Simulation summary

| compound | symmetry | theory | remark | result |
|---|---|---|---|---|
| ZrHf4C4 | #12 | DFT-r2SCAN | - | net moment 0.00 μB/formula unit |
| Bi2RuAlO6 | R-3 | DFT-r2SCAN | another spin order may be lower | net moment per formula unit 1.0 μB |